r2SCAN+rVV10 run on RaCmCl5 (space group C2/c) finished: crystal binding energy relative to isolated atoms = 4.56 eV atom⁻¹, ρ = 5.74 g/cm^3, total moment μ_tot = 7 μB per formula unit, spin-orbit-corrected formation energy per atom = -2.780 eV atom⁻¹
r²SCAN run on tetragonal CaCo2B2N (space group I4/mmm) finished: D(E_F) = 0.38 per eV per atom
SG4 run on CdPbAsP (space group P-4), 2 + 2 superlattice finished: V/N = 27.8 Å^3/atom
r2SCAN+rVV10 run on monoclinic K3Cr2VTe6 (space group C2/m) finished: potassium 3p occupation number per atom = 6.0, barycentre of the filled part of the K 3p band referenced to the Fermi energy = -14.64 eV, chromium 3d occupation number per atom = 4.8, barycentre of the filled part of the Cr 3d band referenced to the Fermi energy = -2.16 eV, vanadium 3d occupation number per atom = 3.7, barycentre of the filled part of the V 3d band referenced to the Fermi energy = -1.44 eV
MACE-MPA-0 (machine-learned potential) run on rhombohedral SbSnPS6 (space group R3) (remark: without LO-TO splitting) finished: highest-frequency Γ mode without LO–TO splitting = 359 cm-1
r2SCAN+rVV10 run on trigonal Pb5Bi2Se8 (space group P-3m1) finished: bismuth electric field gradient (V_zz) = 0.32 ×10²¹ V/m², asymmetry parameter η of the Bi EFG tensor = 0.00, Bi NQCC (absolute value) = 3.30 MHz, highest zero-field quadrupole resonance frequency of the Bi nuclei = 0.551 MHz
r2SCAN+rVV10 run on orthorhombic Cu2GeTe3 (space group Imm2) finished: Re(ε) at 633 nm = 8.6, dielectric loss factor ε″ at 633 nm wavelength = 6.3
r2SCAN+rVV10 run on rhombohedral ordered HgTe0.8S0.2 (space group R3m), (0001) surface, Hg-terminated, with S beneath finished: vacuum work function = 4.07 eV
r²SCAN run on tetragonal WFe4Al5 (space group P4/mmm) (remark: metallic, and in good metals electrons carry most of the heat) finished: B/G ratio = 2.08, longitudinal acoustic velocity = 6.04 km/s, transverse acoustic velocity = 3.27 km/s, Debye velocity = 3.65 km/s, Debye temperature T_D = 459 K, amorphous limit of the lattice thermal conductivity = 1.2 W/m-K
r2SCAN+U run on orthorhombic Sr2AlVO5 (space group Ima2), calculated at 300 K finished: frequency at 50% cumulative lattice thermal conductivity for 100 nm grains = 76 cm-1, frequency at 90% cumulative lattice thermal conductivity for 100 nm grains = 388 cm-1
optB88-vdW run on tetragonal PbAl2S4 (space group I422) finished: V/N = 24.0 Å^3/atom
r²SCAN run on rhombohedral RaTiF6 (space group R-3m) finished: ab-plane hole mass = 2.7 m₀, m_h* (∥ c) = 10 m₀